Ba3Sc2O5Te (P4/mmm) by HSE06 → volume of the conventional unit cell 208.4 Å³, number of formula units Z 1
beta-MgAgSb by PET-MAD-S 1.6 (machine-learned potential) → volume of the conventional unit cell 133.0 Å³, number of atoms in the cell 6